First-principles data

## Fe6 Rh1 Si1 (#123)
r2SCAN results
optical reflectivity R at 450 nm: 54 %
optical reflectivity R at 550 nm: 59 %
optical reflectivity R at 633 nm: 63 %
optical reflectivity R at 650 nm: 63 %

## Nb1 Sn1 Ta1(100) surface (#107), film 12.3 angstroms in thickness
HSE06 results
calculated Eg: 0.00 eV

## Ag1 Al1 S4 Zn2 (#121)
r2SCAN results
calculated min. direct gap: 2.42 eV

## amorphous SiO2/predominantly crystalline HfO2 with an oxide layer of 75% niobium and 25% thorium
r2SCAN with HSE06's opening results
remark: a learned potential made the glass
calculated slab band gap: 4.303 eV

## VTaO4 (C2/m)
PBEsol results
remark: doubtful: it relaxed to a cell whose proportions differ from the given one's by over 8%
highest spin magnetic moment among all atomic sites: 1.454 μB

## Na2 Se5 (#12), constrained to the Na2Te5 lattice
PBEsol results
remark: without LO-TO splitting
highest-frequency Γ mode without LO–TO splitting: 243 1/cm

## Al(001) on top of fluorite-structured SrF2(111)
r2SCAN+rVV10 with HSE06 band edges results
Schottky barrier Φn: 2.87 eV

## As1 Eu1 Li1 S3 (#14)
r2SCAN results
nearest-neighbour As–S distance: 2.25 angstrom
nearest-neighbour Li–S distance: 2.49 angstrom
nearest-neighbour Eu–S distance: 2.94 angstrom